At the r2SCAN level, Al5IrZr (space group P4/mmm, no. 123) shows a volume-normalised absorption cross-section of a small spherical particle in water over 400–700 nm of 16 μm²/μm³ and a volume-normalised absorption cross-section of a small spherical particle in water over 700–1350 nm of 7.0 μm²/μm³.
According to r2SCAN, Al3Rh2La (space group P6/mmm, no. 191) has a volume-normalised absorption cross-section of a small spherical particle in water over 400–700 nm of 22 μm²/μm³ and a volume-normalised absorption cross-section of a small spherical particle in water over 700–1350 nm of 7.2 μm²/μm³.
According to r2SCAN, AuCuIrMg3Y3 (space group P-6, no. 174) has a volume-normalised absorption cross-section of a small spherical particle in water over 400–700 nm of 21 μm²/μm³ and a volume-normalised absorption cross-section of a small spherical particle in water over 700–1350 nm of 5.6 μm²/μm³.
According to r2SCAN, Zn2Pt2ScSr (space group P-3m1, no. 164) has a volume-normalised absorption cross-section of a small spherical particle in water over 400–700 nm of 20 μm²/μm³ and a volume-normalised absorption cross-section of a small spherical particle in water over 700–1350 nm of 5.7 μm²/μm³.
At the r2SCAN level, In3PtRh2Mg3 (space group P-62m, no. 189) shows a volume-normalised absorption cross-section of a small spherical particle in water over 400–700 nm of 20 μm²/μm³ and a volume-normalised absorption cross-section of a small spherical particle in water over 700–1350 nm of 5.5 μm²/μm³.
At the r2SCAN level, Rh2PtZn3 (space group P4/mmm) shows a volume-normalised absorption cross-section of a small spherical particle in water over 400–700 nm of 19 μm²/μm³ and a volume-normalised absorption cross-section of a small spherical particle in water over 700–1350 nm of 6.5 μm²/μm³.
According to r2SCAN, Ga2In4Sr (space group Cmmm, no. 65) has a volume-normalised absorption cross-section of a small spherical particle in water over 400–700 nm of 9.8 μm²/μm³ and a volume-normalised absorption cross-section of a small spherical particle in water over 700–1350 nm of 2.7 μm²/μm³.
According to r2SCAN, Sn2Pd3Sb (space group Cmcm, no. 63) has a volume-normalised absorption cross-section of a small spherical particle in water over 400–700 nm of 20 μm²/μm³ and a volume-normalised absorption cross-section of a small spherical particle in water over 700–1350 nm of 5.1 μm²/μm³.
At the r2SCAN level, V2GeN (space group P63/mmc, no. 194) shows a volume-normalised absorption cross-section of a small spherical particle in water over 400–700 nm of 17 μm²/μm³ and a volume-normalised absorption cross-section of a small spherical particle in water over 700–1350 nm of 4.2 μm²/μm³.
At the r2SCAN level, CoNiCu (space group P3m1) shows a volume-normalised absorption cross-section of a small spherical particle in water over 400–700 nm of 15 μm²/μm³ and a volume-normalised absorption cross-section of a small spherical particle in water over 700–1350 nm of 3.3 μm²/μm³.
According to r2SCAN, AlGaCu2Y (space group Imm2, no. 44) has a volume-normalised absorption cross-section of a small spherical particle in water over 400–700 nm of 23 μm²/μm³ and a volume-normalised absorption cross-section of a small spherical particle in water over 700–1350 nm of 4.8 μm²/μm³.
According to r2SCAN, Al5Ir6Zr (space group Cmmm, no. 65) has a volume-normalised absorption cross-section of a small spherical particle in water over 400–700 nm of 14 μm²/μm³ and a volume-normalised absorption cross-section of a small spherical particle in water over 700–1350 nm of 5.5 μm²/μm³.